Calculated properties

lonsdaleite silicon / GGA-PBE / cell volume: 81.70 Å³ / number of atoms in the cell: 4
Ti7Sn4 [R-3m] / GGA-PBEsol / cell volume (hexagonal axes, 33 atoms): 607.4 Å³
CaBi2O4 [C2/m] / r²SCAN+rVV10 / cell volume (28 atoms): 468.4 Å³
PtSeTe [P3m1, no. 156] / GGA-PBEsol / cell volume: 65.50 Å³ / number of atoms in the cell: 3 / volume per atom: 21.83 Å³
TaMn2 [I4/mmm] / HSE / cell volume (Z = 2): 79.07 Å³
1T-FeCl2 [P-3m1] / r²SCAN+rVV10 / cell volume: 63.12 Å³ / number of atoms in the cell: 3
MnFe4CoSi2 [Pmm2] / r²SCAN / cell volume (Z = 1): 88.96 Å³
SrHfSb$_{6}$ [Cm, no. 8] / GGA-PBE / cell volume: 465.3 Å³ / number of atoms in the cell: 16 / volume per atom: 29.08 Å³
TaNb$_{3}$O$_{8}$ [Cmmm, no. 65] / r²SCAN / cell volume: 283.7 Å³ / number of formula units Z: 2
MnPd$_{8}$Au$_{2}$ [C2/m, no. 12] / r²SCAN / cell volume (22 atoms): 338.4 Å³
Sr8Ag3Te10 [P-3m1] / r²SCAN / cell volume (42 atoms): 1476 Å³
Rb$_{3}$ScNp$_{2}$O$_{9}$ [P$\bar{3}$m1, no. 164] / r²SCAN / cell volume (15 atoms): 224.6 Å³
La$_{2}$Ti$_{2}$Sb$_{2}$O$_{3}$ [I4/mmm, no. 139] / r²SCAN / cell volume: 352.4 Å³ / number of atoms in the cell: 18 / volume per atom: 19.58 Å³
K2NiF4-type potassium tetrafluoromanganate(II) / r²SCAN+U / cell volume: 230.3 Å³ / number of formula units Z: 2
B1 potassium hydride / GGA-PBEsol / cell volume (Z = 4): 176.0 Å³
ScCuCdAl [F$\bar{4}$3m, no. 216] / PET-OMat-S (machine-learned potential) / cell volume: 280.5 Å³ / number of formula units Z: 4 / volume per atom: 17.53 Å³